- LiBaAs (space group P-6m2): HSE06 calculated Eg^dir 1.22 eV, bandgap calculated with spin–orbit coupling (SOC) 1.20 eV
- zincospiroffite (Zn₂Te₃O₈), zinc-on-tellurium antisite defect (ZnTe), site 4e at 0 0.87 0.25: r2SCAN with HSE06 band edges (remark: further charges may be stable) number of unpaired electrons (q = -1) 1, number of unpaired electrons (q = -2) 0.00
- NaLi₂Sb (space group Fm3̄m, No. 225): r2SCAN frequency of the strongest Raman-active phonon 300 1/cm, percentage of the total Raman spectral area in the strongest line 100, absolute Raman scattering efficiency of the strongest line 350 ×10⁻⁹ per cm per sr, sum of the scattering efficiencies of all Raman lines 350 ×10⁻⁹ per cm per sr, Tr(ε∞)/3 7.76
- CsRb2CdCl5 (space group I4/mcm): r2SCAN+rVV10 Vzz(Cs) -3.51 ×10²¹ V/m², (Vxx − Vyy)/Vzz at the Cs site 0.00, absolute value of eQV_zz/h at the cesium nucleus 0.291 MHz, highest nuclear quadrupole resonance frequency of cesium 0.062 MHz, Vzz(Rb) -4.12 ×10²¹ V/m², (Vxx − Vyy)/Vzz at the Rb site 0.09